First-principles data

[r2SCAN] tetragonal KBaNb4WO9 in P4mm: volume of the unit cell = 207.2 Å³, number of atoms in the cell = 16, volume per atom = 12.95 Å³
[r2SCAN+D4] orthorhombic scandium oxyiodide in Pmmn: volume of the unit cell (Z = 2) = 139.3 Å³
[r2SCAN+U] orthorhombic K2Co2F7 in Ama2: volume of the unit cell = 620.0 Å³, number of atoms in the cell = 44
[BLYP+D3(BJ)-ATM] tetragonal Li2ZnSiTe4 in I-42m: volume of the unit cell = 434.6 Å³, number of formula units Z = 2, volume per atom = 27.16 Å³
[r2SCAN] cubic LiCa2Tl in Fm-3m: volume of the unit cell (16 atoms) = 454.5 Å³
[r2SCAN] monoclinic NiPd in C2/m: volume of the unit cell = 312.5 Å³, number of atoms in the cell = 24
[r2SCAN] matlockite-type PbFBr: volume of the unit cell = 135.2 Å³, number of formula units Z = 2
[PBE+U] cubic ZrNbF6 in Fm-3m: volume of the unit cell (32 atoms) = 578.6 Å³
[r2SCAN] cubic KAgGeF6 in F-43m: volume of the unit cell (36 atoms) = 595.7 Å³
[PBEsol] rhombohedral BaSrSbBr in R3m: volume of the unit cell (hexagonal axes) = 454.7 Å³, number of formula units Z = 3
[r2SCAN] monoclinic ZrNb2WMoO13 in Pm: volume of the unit cell (18 atoms) = 254.9 Å³
[r2SCAN+rVV10] cubic TaCu3Po4 in P-43m: volume of the unit cell (8 atoms) = 220.4 Å³
[PBEsol] MgPt2Ga2 in Pmmn: volume of the unit cell = 165.8 Å³, number of atoms in the cell = 10
[PBEsol] orthorhombic LaRhIn2 in Cmcm: volume of the unit cell = 359.4 Å³, number of formula units Z = 4, volume per atom = 22.47 Å³
[r2SCAN] orthorhombic Sr2CoIrIn4 in Amm2: volume of the unit cell (16 atoms) = 382.0 Å³, volume per atom = 23.87 Å³
[r2SCAN+rVV10] triclinic GaH4Br in P1: volume of the unit cell = 104.2 Å³, number of formula units Z = 1, volume per atom = 17.36 Å³
[HSE06] trigonal Cd6Zn2Se5Te3 in P3m1: volume of the unit cell (16 atoms) = 476.2 Å³
[r2SCAN] tetragonal Sc3MgIr2 in P4/mmm: volume of the unit cell = 116.3 Å³, number of formula units Z = 1
[PBEsol] monoclinic Mn6InGa3Al2 in Cm: volume of the unit cell = 320.9 Å³, number of formula units Z = 2
[r2SCAN+D3(BJ)] AuZn5 in P21/m: volume of the unit cell = 173.9 Å³, number of atoms in the cell = 12, volume per atom = 14.49 Å³
[r2SCAN+rVV10] orthorhombic BaPbMnSe3 in Cmcm: volume of the unit cell (24 atoms) = 699.4 Å³, volume per atom = 29.14 Å³
[r2SCAN] rhombohedral KYTe2 in R-3m: volume of the unit cell (hexagonal axes, 12 atoms) = 428.4 Å³
[r2SCAN] orthorhombic Nb2Ni2GeSi in Pmc2_1: volume of the unit cell (12 atoms) = 165.1 Å³
[rigid-ion Morse (force field)] SnSiO4 in P-6m2: volume of the unit cell = 270.2 Å³, number of formula units Z = 2